First-principles data

RPBE gives rock-salt titanium carbide a conventional cell volume of 82.88 Å³ and a number of atoms in the cell of 8.
r2SCAN predicts that Np4S10U (I4/m, #87) has a conventional cell volume of 685.8 Å³, a number of atoms in the cell of 30 and a volume per atom of 22.86 Å³.
PBEsol predicts that PtTa (Pmma, #51) has a cell volume V of 63.77 Å³ and a number of formula units Z of 2.
MACE-MPA-0 (machine-learned potential) gives Cd3Ag2Zn (Cmmm) a conventional cell volume of 461.3 Å³ and a number of formula units Z of 4.
SOGGA gives Ir2Te (P6_3/mmc, #194) a cell volume (Z = 2) of 108.6 Å³.
r2SCAN+rVV10 gives FrTe5UZr (Pmma, #51) a volume of the conventional unit cell of 568.2 Å³ and a number of formula units Z of 2.
r2SCAN gives Ti11O18 (P1) a unit-cell volume of 305.1 Å³, a number of atoms in the cell of 29 and a volume per atom of 10.52 Å³.
PBE predicts that PtNiSi (F-43m) has a volume of the conventional unit cell (12 atoms) of 176.9 Å³.
PBEsol gives Ga2InPSb2 (Cm, #8) a volume of the conventional unit cell of 326.9 Å³, a number of atoms in the cell of 12 and a volume per atom of 27.24 Å³.
PBEsol gives O8TiW3 (P2, #3) a conventional cell volume of 129.6 Å³ and a number of atoms in the cell of 12.
optB86b-vdW+U predicts that AlIn2MnSr (P4/mmm, #123) (remark: not the ground state; doubtful) has a cell volume V of 118.5 Å³ and a number of formula units Z of 1.
vdW-DF-cx predicts that CdNaRbTe2 (I-4m2, #119) has a unit cell volume of 341.2 Å³ and a number of atoms in the cell of 10.
r2SCAN predicts that Ba2Cd3Ge4Mg (C222, #21) has a volume of the conventional unit cell of 498.6 Å³, a number of formula units Z of 2 and a volume per atom of 24.93 Å³.
r2SCAN gives Ba3Ir2NiO9 (P6_3/mmc, #194) a unit cell volume of 407.1 Å³ and a number of formula units Z of 2.
r2SCAN predicts that As4Fe3Ni4 (P4mm, #99) has a cell volume V of 151.6 Å³ and a number of atoms in the cell of 11.
PBE predicts that InLi3 (C2/m, #12) has a unit-cell volume of 297.3 Å³ and a number of formula units Z of 4.